Computed values

compound	space group	system	method	remark	result
tetragonal Ag5 F8 La1	I-4m2	-	r2SCAN meta-GGA	-	formation enthalpy -2.1 eV per atom
Fe10V9O30	P1	-	r2SCAN+U	the magnetic order is undecided	max. atomic moment 3.98 μB; energy advantage of parallel spin alignment over the best alternative arrangement -65 meV per magnetic atom
hexagonal Ga1 Lu1 O3	P63cm	-	r2SCAN meta-GGA	-	electronic dielectric constant 3.97; min ω_opt(Γ) 76 cm-1; ω_max(Γ) with LO–TO splitting 720 cm-1; average frequency ω_avg of the polar lattice vibrations 301 cm-1
MgO (magnesia)	-	+1.6% uniaxial strain along [110], other dimensions held	PET-OMAD-S (machine-learned potential)	-	energy relative to the unstrained structure 2.524 meV/atom; stress along the uniaxial loading direction (positive for tension) 5.273 GPa
Ag3AlSe3	P21/c	-	r2SCAN+rVV10	-	distance between the nearest aluminum and selenium atoms 2.34 Å; distance between the nearest silver and selenium atoms 2.53 Å
MgHfZr2	P4/mmm	-	r2SCAN meta-GGA	-	Bader volume averaged over Hf sites 22.0 Å^3; Bader volume averaged over Zr sites 29.1 Å^3
YIr2B2	Fddd	-	r2SCAN meta-GGA	-	rigidity modulus 49.7 GPa; Young's modulus E 138 GPa; Poisson's ratio (μ) 0.39; calculated density 11.3 g/cc; K 209 GPa; universal elastic anisotropy index 4.4
rhombohedral WB2 (tungsten diboride)	R-3m	-	r2SCAN meta-GGA	-	lowest ω_opt(Γ) (< 0 if imaginary) 139.7 cm-1